Calculated properties

At the Stillinger-Weber (force field) level, trigonal Zn6HgCdS8 (P3m1) shows a conventional cell volume (16 atoms) of 336.2 Å³.

At the SevenNet-l3i5+D3(BJ) (machine-learned potential) level, triclinic SnLiRbBrCl5 (P1) shows a unit cell volume (9 atoms) of 267.5 Å³.

At the MACE-MPA-0+D3(BJ) (machine-learned potential) level, tetragonal ordered Hf0.5Ti0.5O2 (I41md) shows a unit-cell volume of 275.9 Å³ and a number of atoms in the cell of 24.

According to r2SCAN+rVV10, monoclinic AuSr2As2 (C2/m) has a unit cell volume of 524.4 Å³, a number of formula units Z of 4 and a volume per atom of 26.22 Å³.

According to r2SCAN0, orthorhombic Au2TlRbI4 (I222) has a unit cell volume (Z = 2) of 656.2 Å³.

According to rev-vdW-DF2, rhombohedral GeSb2Se4 (R3m) has a cell volume (hexagonal axes) of 546.9 Å³ and a number of formula units Z of 3.

According to DFT (PBEsol), rhombohedral SnMgN2 (R3m) has a volume of the unit cell (hexagonal axes, Z = 3) of 168.8 Å³ and a volume per atom of 14.07 Å³.

According to DFT (LDA), cubic InNa (Pm-3m) has a conventional cell volume (Z = 1) of 48.15 Å³.

According to WC, trigonal Bi2CaO6 (P-31m) has a unit cell volume (9 atoms) of 136.3 Å³ and a volume per atom of 15.15 Å³.

At the MACE-MPA-0 (machine-learned potential) level, orthorhombic In2B2PAsSb2 (Amm2) shows a cell volume V (Z = 2) of 353.8 Å³.

At the DFT (r2SCAN) level, tetragonal CuRb3C4 (I-4m2) shows a volume of the unit cell (16 atoms) of 424.2 Å³.

At the hybrid DFT (HSE06) level, rhombohedral ordered Hg0.75Zn0.25Se (R3m) shows a unit cell volume (hexagonal axes) of 667.9 Å³ and a number of atoms in the cell of 24.